Computed values

C10H14N2NiO6 (space group P2_1, #4) by r²SCAN+rVV10 => average Bader charge of N -1.22 e, average Bader charge of H 0.26 e, average Bader charge of Ni 1.32 e, average Bader charge of C 0.50 e, average Bader charge of O -1.26 e